Calculated properties

Within r²SCAN+rVV10, Ca3InSn3 (P-1, no. 2) is found to have a computed E_gap of 0.00 eV.
Within HSE06, Mo_Nb (site 2 of 4) in VNb4O12 (P1, no. 1) (1 out of 8) is found to have a unit cell dimension a of 5.107 angstrom, a unit cell dimension b of 5.558 angstrom, a length of lattice vector c of 7.640 angstrom, an average nearest-neighbor distance at the 6-coordinate dopant site of 1.950 angstrom and an atomic volume change ΔΩ/Ω_0 of 0.621 %.
Sb_Te in antimony telluride (Sb2Te3) (C2/m, no. 12) (Wyckoff position 4i (0.43, 0, 0.14)) was studied in r²SCAN+rVV10 with HSE06 band edges (remark: further charges may be stable), where its trap level E_t − E_v (+/−) equals 0.37 eV and its trap depth E_c − E_t (+/−) equals 0.15 eV.
Within r²SCAN, Y10IrAl3 (P63/mmc) is found to have an interstitial electron count per f.u. of 0.88.
Within r²SCAN, Ca3MnN3 (P6_3/m, no. 176) is found to have a bulk modulus of 88 GPa.
Ra2CuO2Cl (R-3m, no. 166) was studied in HSE06, where its computed minimum direct band gap equals 3.75 eV, its computed band gap including spin-orbit coupling equals 3.52 eV and its computed direct band gap with SOC equals 3.72 eV.
CH4N6 (P2_1/c, no. 14) was studied in r²SCAN+rVV10, where its stiffness coefficient c11 equals 27.1 GPa, its stiffness coefficient c12 equals 0.7 GPa, its stiffness coefficient c13 equals 10.4 GPa, its stiffness coefficient c22 equals 56.9 GPa, its stiffness coefficient c23 equals 14.4 GPa and its stiffness coefficient c33 equals 66.4 GPa.
monolayer Bi2Te3/Ga(010) was studied in r²SCAN+rVV10 with HSE06 band edges (remark: this method failed a lab check: a barrier's change between two contacts, against spectra), where its φ_Bp equals 1.37 eV.
Within r²SCAN + spin-orbit coupling, mobile holes (h⁺) in shandite Co3InSnS2 (remark: The undoped crystal's own electrons and holes change the coefficient by 10 μV/K or more up to 10¹⁹ per cm³ at 300 K, up to 10²⁰ at 600 K and up to 10²¹ at 900 K, and the second set's often at heavier doping and lower temperature too. Those values hang on the gap, and on giving electrons and holes the same relaxation time. r2SCAN usually makes a gap too narrow. HSE06 gives these bands a gap of 0.62 eV) is found to have a highest power factor normalised by the relaxation time at 300 K of 13 ×10¹⁰ W/(m K² s), a highest power factor normalised by the relaxation time at 600 K of 31 ×10¹⁰ W/(m K² s) and a highest power factor normalised by the relaxation time at 900 K of 35 ×10¹⁰ W/(m K² s).
Ti4Co2Al3Ga3 (I4/mmm, no. 139) was studied in SOGGA, where its computed E_gap equals 0.00 eV.
Within r²SCAN+rVV10, a sheet of PbClI (P3m1) (3 layers) is found to have a cleavage energy E_cl of 0.18 J/m2.
Within r²SCAN, SrCu6Sb2 (P4/mmm) (remark: metallic, and in good metals electrons carry most of the heat) is found to have a B/G of 3.26, a longitudinal elastic wave velocity (v_l) of 3.64 km s⁻¹, a shear sound velocity of 1.70 km s⁻¹, a v_m of 1.92 km s⁻¹, a Debye temperature of 217 K and a minimum phonon thermal conductivity of 0.57 W/m·K.